## CaPd4P2 (P42/mnm)
r2SCAN results
reflectivity for light of wavelength 450 nm: 48 %
reflectivity for light of wavelength 550 nm: 55 %
reflectivity for light of wavelength 633 nm: 58 %
reflectivity for light of wavelength 650 nm: 59 %

## PbMg7S6Se2 (P3m1, #156)
r2SCAN results
electron band mass: 1.27 m_0

## Ag3InGa8Se14 (Cm, #8)
HSE06 results
calculated energy band gap: 2.49 eV

## ZrVSi2O7 (C2, #5)
r2SCAN+U and HSE06 results
effective e33 along the optimum direction: 0.41 C m⁻²
longitudinal piezoelectric d constant maximised over direction: 1.9 pC/N
maximum shear piezoelectric response d_shear: 3.1 pC/N
magnitude of the hydrostatic piezoelectric coefficient dh: 1.9 pC/N
longitudinal g_max: 24.7 mV m/N
highest thickness coupling coefficient k_t²: 0.9 %

## La2NiGe2 (C2/m, #12)
r2SCAN results
La 5d partial density of states at the Fermi level per eV per La atom: 0.83
La 4f partial density of states at the Fermi level per eV per La atom: 0.088
Ni 3d partial density of states at the Fermi level per eV per Ni atom: 0.62
Ge 4s partial density of states at the Fermi level per eV per Ge atom: 0.018
Ge 4p partial density of states at the Fermi level per eV per Ge atom: 0.36

## LiCoAs (P4/nmm)
r2SCAN results
mean vibrational wavenumber of the Li sublattice: 297 1/cm
mean vibrational wavenumber of the Co sublattice: 207 1/cm
mean vibrational wavenumber of the As sublattice: 175 1/cm

## 2H-tin(IV) sulfide, Sn 3d5/2 photoelectron line
HSE06 results
binding energy relative to the valence band maximum: 482.19 eV

## iron monosilicide (Pm-3m, #221)
r2SCAN results
mean vibrational wavenumber of the Fe sublattice: 278 1/cm
mean vibrational wavenumber of the Si sublattice: 348 1/cm